Simulation summary

Q: What does r2SCAN give for Sr2Pt5Ag5 in No. 47?
A: The intraband plasma frequency is 4.15 eV, the rms Fermi velocity ⟨v_F²⟩^(1/2) is 6.40 ×10⁵ m/s, the interconnect figure of merit ρλ is 19.1 ×10⁻¹⁶ Ω m², the lowest free-carrier plasma energy is 3.87 eV, the ħω_p (max) is 4.30 eV and the ρλ along the most favorable axis is 18.0 ×10⁻¹⁶ Ω m².

Q: What does r2SCAN+U give for CsRb2CrF6 in No. 2?
A: The magnetization M is 0.3 Bohr magnetons per atom.

Task: estimate the r2SCAN result for ScCoGa2 in No. 63.
Answer: optical reflectivity R at 450 nm 49 %, optical reflectivity R at 550 nm 49 %, optical reflectivity R at 633 nm 51 % and optical reflectivity R at 650 nm 52 %

Task: estimate the r2SCAN result for Sr4PdAg3 in Pmm2.
Answer: hyperbolic bandwidth 0.00 eV and average interband ε₂ between 800 and 2500 nm 20

Q: What does PET-OMat-S (machine-learned potential) give for CaFeRhP2 in No. 22 (F222 ordered phase)?
A: The average volume per atom is 15 Å3/atom.

Q: What does r2SCAN+rVV10 with HSE06 band edges give for a film of SrTa2O6(100) on Ga2AsP(100) [zincblende (110)]?
A: The VBM of SrTa2O6 relative to Ga2AsP is -4.52 eV and the CBM of SrTa2O6 relative to Ga2AsP is -1.47 eV.

Q: What does r2SCAN give for calcium nitride in No. 60?
A: The electron effective mass along c is 0.30 m_e, the electron effective mass along a is 0.31 m_e and the electron effective mass along the b axis is 0.33 m_e.

Task: estimate the a dielectric-dependent hybrid + spin-orbit coupling result for LaGaO3/PbTiO3 on K0.5Ag0.5NbO3(001).
Answer: VBM of LaGaO3 relative to PbTiO3 -1.12 eV, computed energy gap of LaGaO3 5.56 eV and computed energy gap of PbTiO3 2.42 eV